First-principles data

Task: estimate the r2SCAN result for the La 3d core level of LaNiIn4 in Cmcm (reference: fcc lanthanum, in space group 225).
Answer: core-level shift in the initial-state approximation 0.24 eV